At the BLYP level, cubic ZrO2 (Fm-3m) shows a unit cell volume of 138.9 Å³, a number of formula units Z of 4 and a volume per atom of 11.58 Å³.
At the SevenNet-0 (machine-learned potential) level, SnZn2O3 (P3m1) shows a cell volume V (12 atoms) of 174.6 Å³ and a volume per atom of 14.55 Å³.